Computed values

With rev-vdW-DF2, we obtain for NdZnI (space group P-3m1) (remark: 4f moments left out; the magnetic order is undecided) a net moment per formula unit of 0.3 μB.

Calculations on Zn₇Mo₆O₂₄ (space group P1̄, #2) with r2SCAN+U yield a net moment per formula unit of 0.00 μB.

Calculations on PbMnZrO5 (space group R3) with r2SCAN+U+rVV10 (remark: the magnetic order is undecided) yield a net moment per formula unit of 3.00 μB.

Calculations on Ba₂CoNbO₆ (space group I4/mmm, #139) with r²SCAN yield a net moment per formula unit of 0.00 μB.

With r2SCAN+rVV10, we obtain for Pt₅CdAs (space group P4/mmm, #123) a net moment per formula unit of 0.00 μB.

Calculations on LuTi₂Ga₄ (space group I4/mmm, #139) with r²SCAN yield a net moment per formula unit of 0.00 μB.

With MS2, we obtain for La₅Ge₃ (space group P6₃/mcm, #193) a net moment per formula unit of 1.11 μB.

With LDA, we obtain for CeB₆ (space group Pm3̄m, #221) (remark: other calculations of this phase find no net moment) a net moment per formula unit of 1.31 μB.